DFT results

crystal & space group & system & method & remark & result \\
\hline
Al₃AgAs₂Se₂ & P-4m2 & - & DFT-PBEsol & - & reciprocal of the direction-averaged inverse hole effective mass 0.304 m₀; arithmetic mean of the Voigt and Reuss shear moduli 25.72 GPa; Young's modulus E in the Hill approximation 68.32 GPa; elastic stiffness coefficient c11 112.0 GPa; elastic stiffness coefficient c12 32.51 GPa \\
InAlBa₂O₅ & Fmm2 & - & r2SCAN+D3(BJ) & doubtful & reciprocal of the direction-averaged inverse hole effective mass 2.379 m₀ \\
Zn₂LuYP₂O₂ & P2/m & - & DFT-r2SCAN & - & reciprocal of the direction-averaged inverse hole effective mass 0.363 m₀; LuZnPO–YZnPO mixing energy (R-3m endmembers as reference) 0.629 meV atom⁻¹ \\
CsKI2O6 & Pm & - & vdW-DF-cx & - & reciprocal of the direction-averaged inverse hole effective mass 1.000 m₀ \\
Zn₄CdO₅ & I-4m2 & - & mTASK & - & reciprocal of the direction-averaged inverse hole effective mass 0.611 m₀ \\
MgIn2CdCl6 & R3 & - & DFT-r2SCAN & - & reciprocal of the direction-averaged inverse hole effective mass 1.603 m₀ \\
Hf₃TeSe₈ & R-3m & - & rVV10 & - & reciprocal of the direction-averaged inverse hole effective mass 0.532 m₀; arithmetic mean of the Voigt and Reuss shear moduli 16.19 GPa; Young's modulus E in the Hill approximation 41.72 GPa; elastic stiffness coefficient c11 99.72 GPa; elastic stiffness coefficient c12 23.61 GPa \\
C₁₇H₂₂O₅S & P1 & at 3 GPa & rVV10 & doubtful & reciprocal of the direction-averaged inverse hole effective mass 3.596 m₀ \\
Sn₂SeS & P-1 & 2 + 2 superlattice & r2SCAN+rVV10 & - & reciprocal of the direction-averaged inverse hole effective mass 0.156 m₀ \\
NbGaSr₂O₆ & I4/m & - & mBJ & doubtful & reciprocal of the direction-averaged inverse hole effective mass 1.592 m₀ \\
AlCd₂AgSe₄ & I-42m & - & DFT-r2SCAN & doubtful & reciprocal of the direction-averaged inverse hole effective mass 0.457 m₀ \\
SnGeSi₂O₈ & C2/m & - & r2SCAN+rVV10 & - & reciprocal of the direction-averaged inverse hole effective mass 1.317 m₀ \\
Ga₂Al₂InSb₅ & Imm2 & - & DFT (LDA) & - & reciprocal of the direction-averaged inverse hole effective mass 0.086 m₀; InAl₄Sb₅–InGa₄Sb₅ mixing energy (Imm2 endmembers as reference) 2.852 meV atom⁻¹ \\
KAuH2 & R-3m & - & DFT-PBEsol & - & reciprocal of the direction-averaged inverse hole effective mass 0.740 m₀; arithmetic mean of the Voigt and Reuss shear moduli 3.42 GPa; Young's modulus E in the Hill approximation 9.42 GPa; elastic stiffness coefficient c11 15.83 GPa; elastic stiffness coefficient c12 9.51 GPa \\
InRb₂CsBr₄ & P2/m & - & r2SCAN+rVV10 & doubtful & reciprocal of the direction-averaged inverse hole effective mass 2.372 m₀ \\
CdPb₂O₂I₂ & C2/m & - & rVV10 & - & reciprocal of the direction-averaged inverse hole effective mass 1.175 m₀; arithmetic mean of the Voigt and Reuss shear moduli 15.50 GPa; Young's modulus E in the Hill approximation 40.37 GPa; Poisson's ratio (Voigt–Reuss–Hill average) 0.303 \\